DFT results

With r2SCAN, we obtain for trippkeite CuAs2O4 (temperature: 300 K) a median velocity of phonons carrying heat along the worst-conducting direction of 1.6 km/s and a median τ_ph (heat carriers, lowest-κ direction) of 7.1 ps.
Calculations on WTeSe (space group C2/m, no. 12) (temperature: 600 K) with r2SCAN+rVV10 yield a κ-weighted median phonon group velocity for transport along the most conductive direction of 2.2 km/s and a median lifetime of heat-carrying phonons along the direction of highest thermal conductivity of 10 ps.
With r2SCAN, we obtain for Ga2CaSe2S2 (space group Cccm, no. 66) (temperature: 300 K) a κ-weighted median phonon group velocity for transport along the most conductive direction of 1.9 km/s and a median lifetime of heat-carrying phonons along the direction of highest thermal conductivity of 2.6 ps.
Calculations on Pt3Cs2Se4 (space group Fmmm, no. 69) (temperature: 300 K) with r2SCAN+rVV10 yield a median velocity of phonons carrying heat along the worst-conducting direction of 0.67 km/s and a median τ_ph (heat carriers, lowest-κ direction) of 20 ps.
With r2SCAN+U, we obtain for V3BaO8 (space group P2_1/m, no. 11) (temperature: 300 K) a κ-weighted median phonon group velocity for transport along the most conductive direction of 1.9 km/s.
With r2SCAN, we obtain for BiMg2IrO8 (space group Cmmm) (at 300 K) a median velocity of phonons carrying heat along the worst-conducting direction of 1.9 km/s and a median τ_ph (heat carriers, lowest-κ direction) of 21 ps.
With r2SCAN, we obtain for brannerite-type CdV2O6 (space group C2/m) (at 600 K) a κ-weighted median phonon group velocity for transport along the most conductive direction of 2.6 km/s and a median lifetime of heat-carrying phonons along the direction of highest thermal conductivity of 0.52 ps.
Calculations on WP3O9 (space group Cc) (at 300 K) with r2SCAN+U yield a thermal-conductivity-weighted median phonon group velocity of 2.4 km/s.
Calculations on TcO3F (space group P2_1/c, no. 14) (temperature: 300 K) with r2SCAN+rVV10 yield a thermal-conductivity-weighted median phonon group velocity of 1.9 km/s and a κ-weighted median phonon relaxation time of 5.3 ps.
Calculations on As2Te3O11 (space group P-1, no. 2) (temperature: 300 K) with r2SCAN+rVV10 yield a κ-weighted median phonon group velocity for transport along the most conductive direction of 2.0 km/s and a median lifetime of heat-carrying phonons along the direction of highest thermal conductivity of 12 ps.
With r2SCAN+rVV10, we obtain for VIn2Te4 (space group P-3m1, no. 164) (temperature: 600 K) a κ-weighted median phonon group velocity for transport along the most conductive direction of 1.3 km/s and a median lifetime of heat-carrying phonons along the direction of highest thermal conductivity of 16 ps.
Calculations on PtMg2Ag3O6 (space group C2/m, no. 12) (temperature: 600 K) with r2SCAN yield a κ-weighted median phonon group velocity for transport along the most conductive direction of 3.3 km/s and a median lifetime of heat-carrying phonons along the direction of highest thermal conductivity of 22 ps.
With r2SCAN+U, we obtain for LiFeSi2O6 (space group P21/c) (at 300 K) a median velocity of phonons carrying heat along the worst-conducting direction of 2.6 km/s and a median τ_ph (heat carriers, lowest-κ direction) of 5.5 ps.
Calculations on BiYS3 (space group P2_1/m, no. 11) (temperature: 300 K) with r2SCAN+rVV10 yield a median velocity of phonons carrying heat along the worst-conducting direction of 1.1 km/s and a median τ_ph (heat carriers, lowest-κ direction) of 57 ps.
With r2SCAN, we obtain for PrKO2 (space group R-3m, no. 166) (temperature: 300 K) a κ-weighted median phonon group velocity for transport along the most conductive direction of 2.3 km/s and a median lifetime of heat-carrying phonons along the direction of highest thermal conductivity of 5.7 ps.
Calculations on orthorhombic MnSb2S4 (temperature: 300 K) with r2SCAN yield a median velocity of phonons carrying heat along the worst-conducting direction of 1.3 km/s and a median τ_ph (heat carriers, lowest-κ direction) of 32 ps.